First-principles data

Calculations on Rh2CuGe (space group #225) with rMS-RPBEl yield a volume of the unit cell (Z = 4) of 208.9 Å³ and a volume per atom of 13.06 Å³.